At the r2SCAN level, a neutral oxygen vacancy (V_{O}) in GaScO3 (C2/c) (at (0.14, 0.42, 0.61), Wyckoff 8f, μ_O at the O-rich limit) shows a defect formation energy (no ionic relaxation) of 5.44 eV and a Δμ_tot of 0.0 μB. At the r2SCAN+rVV10 level, C18H8BrClF2O3 (P-1) shows an energy above the hull (EAH) of 296 meV atom⁻¹, an atomisation energy per atom of 5.41 eV/atom and a theoretical density of 1.87 g/cc. At the HSE06+D3 level, Sc2TeS2 (Immm) shows a cell volume per atom of 23.8 Å³ per atom. According to r2SCAN+U+rVV10, Sn4Cu3CaO12 (Im-3) has a theoretical density of 6.67 g/cc and an energy above the lowest-energy combination of other phases of 15 meV atom⁻¹. At the r2SCAN+rVV10 level, amorphous Ta57Ti33Si10 oxide (remark: a learned potential made the glass) shows a density (d) of 5.981 g/cc, a Young's modulus E of 91.394 GPa, a cation coordination number (mean) of 5.362, a bond length (mean) of 1.915 Å and a ΔEf of -3.088 eV/atom. At the r2SCAN level, Nb10Ta (C2/m) shows an elastic stiffness C46 of 0.2 GPa. According to r2SCAN, LaZn3Ga (I4mm) has a R(450 nm) of 55 %, a R(550 nm) of 55 %, a R(633 nm) of 53 % and a R(650 nm) of 52 %. At the r2SCAN level, Zr3AsN (Cmcm) shows a number of electrons in occupied 2p states per N atom of 4.1 and a centroid of the occupied N 2p PDOS (EF = 0) of -5.01 eV.